First-principles data

r²SCAN gives Cs2Ca(CO3)2 (R-3m) a density of states effective mass for electrons of 1.8 m_e, a conduction band effective density of states Nc at 300 K of 6.1e+19 per cm³, a gap to the next-higher conduction band of 0.12 eV, an effective mass of holes of 3.5 m_e, a hole density-of-states effective mass of 5.0 m_e and an effective DOS Nv (T = 300 K) of 2.8e+20 per cm³.

r2SCAN+rVV10 gives amorphous Se0.64As0.36 (remark: a learned potential made the glass) a site-averaged As Born charge of 1.67 e and a site-averaged Se Born charge of -0.94 e.

HSE06 gives HgZn5S4Te2 (Cm) a lowest zone-center optical phonon frequency (negative if imaginary) of 37.29 1/cm.

HSE06 + SOC predicts that Ba4AgSb3O12 (Im-3m) has an intrinsic S at 900 K of -514 μV K⁻¹.

r²SCAN gives LaCo3SiB (P6/mmm) a bulk modulus K of 174 GPa.

r2SCAN+U gives a (10-17)-oriented surface of MnHfO3 (R-3) (O-terminated, with Mn, O and HfO beneath) a shift of the outer O atoms toward the vacuum, relative to the slab midplane of -0.13 angstrom.

r2SCAN+rVV10 predicts that the La2Zr2O7(110) [Fd-3m]/Si3Ge(112) [P-4m2] [diamond structure (110)] interface has a work of separation per unit area of 1.36 J m⁻², a shortest film–substrate distance of 1.72 angstrom and a dipole potential step across the interface of -2.06 eV.

r²SCAN predicts that AgCuHgSnS4 (I-4) has a Fermi-level DOS projected onto Ag 4d orbitals (per eV per Ag atom) of 0.002, a Fermi-level DOS projected onto Cu 3d orbitals (per eV per Cu atom) of 0.008, a Fermi-level DOS projected onto Hg 5d orbitals (per eV per Hg atom) of 0.00, a Fermi-level DOS projected onto Sn 5s orbitals (per eV per Sn atom) of 0.00, a Fermi-level DOS projected onto Sn 5p orbitals (per eV per Sn atom) of 0.00 and a Fermi-level DOS projected onto S 3p orbitals (per eV per S atom) of 0.003.

r²SCAN predicts that SNAS (Sr3Al3NbSi2O14) has a powder SHG coefficient of 0.58 pm/V, a largest second-harmonic generation d coefficient for all-parallel polarisations of 0.84 pm/V and a Miller δ of 0.062 pm/V.

r2SCAN+U+rVV10 predicts that C10H16CoO10 (P-1) has a magnetic moment of 0.08 Bohr magnetons per atom.

rev-vdW-DF2 gives a 2D sheet of Hf2ZrS3Se3 (P31m) (1 layer) (remark: doubtful) a conduction band minimum below the vacuum level of 5.24 eV.

r²SCAN predicts that YPt7Sn2P2 (I4/mmm) has an elastic stiffness constant C11 of 203 GPa, an elastic stiffness constant C12 of 148 GPa, an elastic stiffness constant C13 of 90.8 GPa, an elastic stiffness constant C33 of 254 GPa, an elastic stiffness constant C44 of 35.4 GPa and an elastic stiffness constant C66 of 97.7 GPa.